{"formula": "Cu3Au-type HfPt3", "xc": "BEEF-vdW", "density of states within about 0.2 eV of the Fermi level [states/eV per atom]": 0.076}
{"formula": "Sc8Rh", "sg": "I4/mmm, #139", "xc": "DFT-r2SCAN", "volume [Å³ per atom]": 22.9}
{"formula": "KPdAsS4", "sg": "I4/mcm, #140", "xc": "r2SCAN+rVV10", "formation energy [eV per atom]": -0.57}
{"formula": "rock salt mercury selenide", "sg": "Fm-3m, #225", "case": "at 1.5 GPa", "xc": "DFT-PBEsol", "density of states within about 0.2 eV of the Fermi level [states/eV per atom]": 0.489, "mean Fermi velocity [10⁵ m/s]": 7.005}
{"formula": "TaMo2Cr", "sg": "F-43m, #216", "xc": "DFT-r2SCAN", "interband ε2 (0.5 eV)": 63, "interband ε2 (0.75 eV)": 40, "interband ε2 (1 eV)": 42, "interband ε2 (1.25 eV)": 44, "interband ε2 (1.5 eV)": 33, "interband ε2 (2 eV)": 29}
{"formula": "Ti5Sn3Si", "sg": "P6_3/mcm, #193", "xc": "DFT-r2SCAN", "volume [Å³ per atom]": 17.9}
{"formula": "SrCdF4", "sg": "I4_1/a, #88", "xc": "SevenNet-l3i5 (machine-learned potential)", "elastic constant C11 [GPa]": 95.71, "elastic constant C12 [GPa]": 40.96, "elastic constant C13 [GPa]": 21.28, "elastic constant C33 [GPa]": 72.89, "elastic constant C44 [GPa]": 13.44}
{"formula": "YFeRuP2", "sg": "I-4m2, #119", "xc": "DFT-r2SCAN", "plasma frequency [eV]": 3.96, "rms Fermi velocity [×10⁵ m/s]": 4.38, "resistivity times mean free path [×10⁻¹⁶ Ω m²]": 15.8, "lowest plasma frequency [eV]": 3.32, "highest plasma frequency [eV]": 4.99, "resistivity times mean free path along best axis [×10⁻¹⁶ Ω m²]": 10.9}
{"formula": "KP", "sg": "P212121", "xc": "HSE06 + spin-orbit coupling", "undoped Seebeck coefficient (900 K) [μV/K]": -457}
{"formula": "B-tantalum pentoxide", "xc": "DFT-r2SCAN", "strongest Raman line [cm-1]": 712, "strongest Raman line percent of area": 23, "strongest Raman line efficiency [×10⁻⁹ per cm per sr]": 690, "total Raman efficiency [×10⁻⁹ per cm per sr]": 3000, "mean electronic permittivity": 5.14, "lab value": "Ta2O5 (phase not stated): electronic permittivity 4.8"}
{"formula": "KCuPdO2", "sg": "Imma, #74", "xc": "r2SCAN shifted to the HSE06 gap", "refractive index at 589 nm (along a)": 2.35, "refractive index at 589 nm (along b)": 2.38, "refractive index at 589 nm (along c)": 2.26}
{"formula": "Bi2Al4O9(010) on a c-BN(110) substrate", "xc": "r2SCAN+rVV10", "work of separation [J/m²]": 0.32, "shortest distance across [Å]": 1.56, "interface dipole [eV]": -1.97}
{"formula": "La2Pd4GaAs3", "sg": "P-4m2", "xc": "DFT-r2SCAN", "electrons per atom (filled shells, La 5d)": 2.1, "band centre from the Fermi level (filled shells, La 5d) [eV]": -2.64, "electrons per atom (filled shells, La 4f)": 0.2, "band centre from the Fermi level (filled shells, La 4f) [eV]": -1.90, "electrons per atom (filled shells, Pd 4d)": 9.2, "band centre from the Fermi level (filled shells, Pd 4d) [eV]": -3.52}
{"formula": "NaAu4In2", "sg": "I4/mmm, #139", "case": "(103) face", "xc": "DFT-r2SCAN", "surface energy [J/m²]": 0.49}
{"formula": "Cs3Au2Br", "sg": "P4/mmm, #123", "xc": "DFT-r2SCAN", "computed smallest direct gap [eV]": 2.556}
{"formula": "Li3Sc3TiS8", "sg": "R-3m, #166", "xc": "r2SCAN shifted to the HSE06 gap", "refractive index at 589 nm (across c)": 3.25, "refractive index at 589 nm (along c)": 2.72}